Simulation summary

crystal & symmetry & method & result \\
\hline
HfZrGe2SbTe & P4/nmm, tetragonal & r²SCAN+rVV10 & conventional cell volume 259.2 Å³; number of atoms in the cell 12 \\
Ga3AlAs3Sb & P3m1, trigonal & PET-OMAD-S (machine-learned potential) & volume of the conventional unit cell (8 atoms) 193.2 Å³ \\
In5GaSb5As & P3m1, trigonal & N12 & conventional cell volume 392.3 Å³; number of atoms in the cell 12; volume per atom 32.69 Å³ \\
Mo3Sb2 & R-3m, rhombohedral & DFT (PBEsol) & conventional cell volume (hexagonal axes, 30 atoms) 584.1 Å³ \\